Computed values

Compound  Space group  Method  Flatness of the crystal's equilibrium form  Dominant facet family's share of the equilibrium crystal shape (ECS) area [%]
K2TlIn9Ga6O24  C2/m  r²SCAN  2.72  64